DFT results

Formula  Space group  System  Method  Remark  Result
TlPaOS2  P4/mmm  -  r2SCAN shifted to the HSE06 gap  -  n⊥c (λ = 589 nm) 3.20; refractive index along the c axis at 589 nm 2.61
Pd5GaAs  P4/mmm  holes  r2SCAN + spin-orbit coupling  The undoped crystal's own electrons and holes change the coefficient by 10 μV/K or more up to 10²⁰ per cm³ at 300 K, up to 10²¹ at 600 K and up to 10²¹ at 900 K, and the second set's often at heavier doping and lower temperature too. Those values hang on the overlap, and on giving electrons and holes the same relaxation time. r2SCAN can close a real gap  peak thermoelectric power factor per relaxation time at 300 K 1.2 ×10¹⁰ W/(m K² s); peak thermoelectric power factor per relaxation time at 600 K 4.6 ×10¹⁰ W/(m K² s); peak thermoelectric power factor per relaxation time at 900 K 8.9 ×10¹⁰ W/(m K² s)
NiAgCu2In2  P3m1  -  HSE06 hybrid DFT  -  wavenumber of the lowest-lying optical phonon at the Brillouin zone centre (negative if imaginary) 52.77 cm-1
Ba3Bi2  Pnma  temperature: 300, bands: hse06, carriers: holes, doping: 19  strained cells' levels (r2SCAN, without spin-orbit coupling)  -  hole deformation potential 2.5 eV
InGaAlAs3  P3m1  -  PET-OMat-S (machine-learned potential)  -  wavenumber of the lowest-lying optical phonon at the Brillouin zone centre (negative if imaginary) 43.87 cm-1; directionally averaged lattice thermal conductivity κL at 300 K 15.74 W m⁻¹ K⁻¹; κL (⊥ c, 300 K) 17.42 W m⁻¹ K⁻¹; κL,c(300 K) 12.37 W m⁻¹ K⁻¹; mean phonon thermal conductivity κph at 300 K, excluding phonon-isotope scattering 15.82 W m⁻¹ K⁻¹
Au2InBi2  P63/mmc  -  r2SCAN+rVV10  -  Bi 6s orbital occupancy per atom 1.9; bismuth 6s band centre (filled states only, Fermi level at zero) -10.95 eV; Bi 6p orbital occupancy per atom 3.1; bismuth 6p band centre (filled states only, Fermi level at zero) -3.32 eV
Y6C2S  C2/m  -  r2SCAN meta-GGA  -  ρ × λ (worst axis) 126 ×10⁻¹⁶ Ω m²
Zr3AlC  Cmcm  -  r2SCAN meta-GGA  -  volume 18.2 Å³/atom